Calculated properties

## AuRh2Ge in P4/mmm, lattice fixed to that of Rh2CuGe
r2SCAN meta-GGA results
lowest optical phonon at the zone centre (negative if imaginary): 38.26 cm⁻¹

## Pm-3m Sr3SnO(100) on Fm-3m ScAs(100)
r2SCAN+rVV10 results
work of separation: 1.20 J/m²
shortest distance across: 3.11 Å
contact potential: -1.39 eV

## GaPd6Sc5 in Immm
r2SCAN meta-GGA results
electrons per atom (filled shells, Ga 4p): 2.5
band centre from the Fermi level (filled shells, Ga 4p): -3.03 eV

## ZrPuCa2N4 in P2/m
r2SCAN shifted to the HSE06 gap results
refractive index at long wavelengths: 2.96
electronic permittivity: 8.78
refractive index at 589 nm: 2.78
birefringence at long wavelengths: 0.573
birefringence at 589 nm: 0.067
onset of direct absorption at 1 per μm: 1.54 eV

## Ru2MgSr6O12 in C2/m
r2SCAN meta-GGA results
electron density of states mass: 8.5 m_e
effective density of conduction states at 300 K: 6.3e+20 per cm³
distance to the next conduction band of its spin: 0.00 eV
hole mass: 3.9 m_e
hole density of states mass: 6.4 m_e
effective density of valence states at 300 K: 4.1e+20 per cm³

## majindeite (Mo3Mg2O8), point defect Li_Mg, 2b site at fractional coordinates 1/3, 2/3, 0, optimal growth conditions for forming this defect
r2SCAN with HSE06 band edges results
remark: further charges may be stable
formation energy with Fermi level in mid gap: 0.48 eV

## CaPt3Si2 in C2/m
r2SCAN meta-GGA results
mean Bader basin volume (Ca): 13.2 Å³
mean Bader basin volume (Pt): 22.7 Å³
mean Bader basin volume (Si): 11.5 Å³

## Sr4Ir4Ga2SiGe in I4mm
DFT-LDA results
density of states within about 0.4 eV of the Fermi level: 0.488 states/eV per atom

## wurtzite AlN, Zn_Al–Mg_Al pair
HSE06 hybrid DFT results
transition level above valence band (+1/0): 0.17 eV
transition level below conduction band (+1/0): 5.43 eV
transition level above valence band (0/-1): 0.60 eV
transition level below conduction band (0/-1): 5.00 eV
transition level above valence band (-1/-2): 1.73 eV
transition level below conduction band (-1/-2): 3.87 eV

## CrMg2SrN4 in Pmn2_1
r2SCAN meta-GGA results
elastic constant (C11): 184 GPa
elastic constant (C12): 115 GPa
elastic constant (C13): 94.7 GPa
elastic constant (C22): 138 GPa
elastic constant (C23): 50.1 GPa
elastic constant (C33): 206 GPa

## W2AlNiO8 in P1
r2SCAN+U results
elastic constant (C44): 86.5 GPa
elastic constant (C55): 121 GPa
elastic constant (C66): 104 GPa
elastic constant (C14): 6.2 GPa
elastic constant (C15): 14.1 GPa
elastic constant (C16): 11.4 GPa

## Li2Mg2S3O12 in Pbcn, point defect N_O, 8d (0.18, 0.17, 0.74), at the defect's most favourable chemical potentials
r2SCAN with HSE06 band edges results
formation energy with Fermi level in mid gap: 2.69 eV

## InGaSb2(001) (P-4m2) [zincblende (100)] covered by AlSb(100) (F-43m), fit 4
HSE06 hybrid DFT results
remark: not checked against measurements
valence offset (film less substrate): -0.58 eV
conduction offset (film less substrate): 0.86 eV

## AgTi2Si2 in P4/mbm
r2SCAN meta-GGA results
density: 5.65 g/cm³
cohesive energy: 4.78 eV/atom
states at Fermi level: 0.531 per eV per atom

## glassy Ge43Si17Se40
r2SCAN+rVV10 results
remark: a learned potential made the glass
harmonic heat capacity (100 K): 0.224 J/(g K)
harmonic heat capacity (150 K): 0.279 J/(g K)
harmonic heat capacity (200 K): 0.310 J/(g K)
harmonic heat capacity (250 K): 0.328 J/(g K)
harmonic heat capacity (300 K): 0.339 J/(g K)
harmonic heat capacity (400 K): 0.351 J/(g K)

## P63/mmc Ti(10-11) on Fm-3m MgS(100), fit 2
r2SCAN+rVV10 results
shortest distance across: 2.58 Å
interface dipole: 1.92 eV